First-principles data

1. GdSi on a Ge(110) substrate: DFT-r2SCAN interface energy per unit area -0.342 J/m²
2. Ni2Ge on a c-BN(001) substrate: DFT-r2SCAN interface energy per unit area 4.81 J/m²
3. NiB on a Si(111) substrate: DFT-r2SCAN interface energy per unit area 0.18 J/m²
4. TiP on a 4H-SiC(0001) substrate: DFT-r2SCAN interface energy per unit area 2.25 J/m²
5. Sb on a GaAs(100) substrate: DFT-r2SCAN interface energy per unit area 0.65 J/m²
6. RhIn on a β-Ga2O3(-201) substrate: DFT-r2SCAN interface energy per unit area 1.18 J/m²
7. TiAl on an InAlAs2(001) substrate: DFT-r2SCAN interface energy per unit area 0.34 J/m²
8. LaC2 on an AlGaN2(0001) substrate: DFT-r2SCAN interface energy per unit area 0.62 J/m²